With HSE06, we obtain for Ga2O7Si2 [P21/c] (carriers: electrons) a HSE06 electron effective mass along the lightest direction of 0.38 mₑ, an effective mass m* of electrons along the axis of largest mass from the HSE06 hybrid functional of 0.46 mₑ, an assured DOS mass md* for electrons from HSE06 of 0.41 mₑ, an n-type Fermi surface complexity factor Nv*K* from HSE06 of 1, an assured Fermi surface complexity factor for electrons from HSE06 of 1 and a smallest HSE06-calculated vertical energy difference between the electron band and the next band near the CB edge of 1.67 eV.